Q: What does r2SCAN+U give for ordered W0.5Mo1.5O3 (R3) (temperature: 300)?
A: The Γ_4ph/Γ_total of heat-carrying phonons at 300 K (r2SCAN+U, BTE) is 2.3 %, the r2SCAN+U BTE phonon MFP at 50% thermal conductivity accumulation at 300 K is 95.2 nm and the r2SCAN+U isotope effect P = κ_pure/κ_nat − 1 on the lattice thermal conductivity at 300 K is 1.9 %.

Task: estimate the r2SCAN meta-GGA result for La5Zn (P4/mmm).
Answer: B_0 29 GPa

Task: estimate the HSE06 hybrid DFT result for Hf2ZrNi4As4 (Pm).
Answer: calculated E_gap 0.00 eV

Q: What does HSE06 hybrid DFT give for Tl2MgSn2S6 (C2/m)?
A: The calculated direct gap E_g^dir is 1.85 eV, the calculated SOC-corrected band gap is 1.43 eV and the calculated smallest direct gap including spin–orbit coupling (SOC) is 1.76 eV.

Task: estimate the r2SCAN+U result for Mg5NiO6 (C2/m).
Answer: single-crystal elastic constant C11 356 GPa, single-crystal elastic constant C12 88.1 GPa, single-crystal elastic constant C13 77.3 GPa, single-crystal elastic constant C22 356 GPa, single-crystal elastic constant C23 77.2 GPa and single-crystal elastic constant C33 367 GPa

Q: What does PET-OMat-S (machine-learned potential) give for Zr2Pt2GaP (I-42d)?
A: The elastic tensor component C44 is 57.15 GPa, the isotropic Poisson ratio (VRH) is 0.339, the longitudinal wave speed c_L in a polycrystal is 4.655 km/s, the speed of sound (shear waves, polycrystal) is 2.298 km/s and the elastic Debye temperature θ_D is 285.8 K.

Task: estimate the HSE06 hybrid DFT result for Hg3BeS4 (Amm2).
Answer: calculated E_gap 1.21 eV

Task: estimate the r2SCAN meta-GGA result for CaIn2P2 (P63/mmc).
Answer: B_0 60 GPa